| compound | space group | lab value | theory | result |
|---|---|---|---|---|
| sodium iron nitride Na2FeN2 | Ibam | - | DFT (PBEsol) | modulus of rigidity 34 GPa; Young's modulus (Y) 87 GPa |
| MgCdGe2P4 | I-4 | - | r2SCAN+rVV10 | modulus of rigidity 37 GPa; Young's modulus (Y) 94 GPa |
| tin bromide SnBr2 | P63/m | SnBr2 (Pnma): density 4.92 g/cm³ | r2SCAN+rVV10 | modulus of rigidity 10.1 GPa; Young's modulus (Y) 24.8 GPa; Poisson's ratio ν 0.23; density 4.85 g/cc; bulk modulus B 14.5 GPa; universal elastic anisotropy index 0.76 |
| CaMg4Au5 intermetallic | P4/mmm | - | DFT (r2SCAN) | modulus of rigidity 29.7 GPa; Young's modulus (Y) 79.6 GPa; Poisson's ratio ν 0.34; density 10 g/cc; bulk modulus B 82.7 GPa; universal elastic anisotropy index 1.8 |